Computed values

C16H13FO2S [P-1, No. 2] by r2SCAN+rVV10 → hole mass 13° off the bc-plane normal 2.1 m0, hole effective mass along a direction 24° from [11−1] 6.4 m0, hole effective mass along a direction 11° from [011] 13 m0
Co(SO4)2 [P1] by r2SCAN+U → hole effective mass along a direction 21° from [101] 8.0 m0, effective hole mass along a direction 23 degrees from the crystallographic b axis 32 m0
Pt(HF2)F4 [C2/m, No. 12] by r2SCAN+rVV10 → m_h* along b 5.6 m0, hole effective mass at 10 degrees from the crystallographic a direction 6.1 m0, m_h at 10° to the (001) plane normal 24 m0
Rb2AgMgCl5 [Cmc21] by r2SCAN+rVV10 → effective mass of holes in the c direction 3.1 m0, a-axis hole effective mass 3.6 m0
Cs4TlF5 [I4, No. 79] by r2SCAN → effective mass of holes in the a–b plane 24 m0, effective mass of holes in the c direction 1.2 m0
metatelluric acid (H2TeO4) [Pc, No. 7] by r2SCAN+rVV10 → m_h* along b 1.6 m0, hole mass 20° off the c-axis 3.6 m0, hole mass 20° off the bc-plane normal 4.0 m0
KLiSnAs2 [C2/m, No. 12] by r2SCAN+rVV10 → m_h* along b 0.33 m0, a-axis hole effective mass 3.7 m0
potassium lutetium double molybdate (KLuMo2O8) [P-3m1, No. 164] by r2SCAN → effective mass of holes in the a–b plane 6.0 m0, effective mass of holes in the c direction 16 m0
Rb3I2Cl [P-3m1, No. 164] by r2SCAN+rVV10 → effective mass of holes in the a–b plane 2.1 m0
C11H13NO3S [P-1, No. 2] by r2SCAN+rVV10 → hole effective mass along a direction 13° from [1−10] 5.5 m0, hole effective mass along a direction 24° from [111] 14 m0, hole effective mass along a direction 9° from [10−1] 46 m0
SrNbSi2O7 [C2, No. 5] by r2SCAN → hole effective mass along a direction 25° from [101] 9.8 m0, m_h* along b 35 m0
LiPbAuSe2 [P2/c, No. 13] by r2SCAN+rVV10 → hole effective mass along a direction 4° from [10−1] 0.28 m0, m_h* along b 0.66 m0, hole effective mass along a direction 2° from [101] 0.74 m0